Rb2BiPuO6 (space group Fm-3m) by r²SCAN => me* (DOS) 16 m_0, Nc at room temperature 1.6e+21 per cm³, E(next same-spin CB) − E(lowest CB) 0.00 eV, hole effective mass mp* 1.7 m_0, density of states effective mass of holes 1.5 m_0, NV (300 K) 4.7e+19 per cm³
Ru2Sb2O7 (space group Fd-3m) by r²SCAN => E_hull 147 meV per atom, cohesive energy Ec 4.58 eV per atom, crystal density 7.24 g/cm^3, spin-orbit-corrected formation energy per atom -1.159 eV per atom
AlCdIO6 (space group P-31c) by r²SCAN => per-axis rms displacement of Cd atoms from equilibrium at 298 K 0.079 angstrom, per-axis rms displacement of Al atoms from equilibrium at 298 K 0.069 angstrom, per-axis rms displacement of I atoms from equilibrium at 298 K 0.057 angstrom, per-axis rms displacement of O atoms from equilibrium at 298 K 0.078 angstrom
CoFeZr (space group Imma) by r²SCAN => crystal density 7.89 g/cm^3, energy relative to competing phases 47 meV per atom, cohesive energy Ec 5.24 eV per atom, density of states at the Fermi level 0.73 per eV per atom